formula; symmetry; method; result
trigonal In₂PBi; P3m1; DFT (PBEsol); conventional cell volume (4 atoms) 124.9 Å³
orthorhombic NaMgSeCl; Pmc2₁; r2SCAN meta-GGA; "conventional cell volume 442.6 Å³; number of formula units Z 4; volume per atom 27.66 Å³"
trigonal Ge₃N₄ (germanium nitride); P31c; SevenNet-l3i5 (machine-learned potential); conventional cell volume (28 atoms) 357.3 Å³
V2Pb; I4/mmm; DFT-LDA; conventional cell volume (6 atoms) 94.57 Å³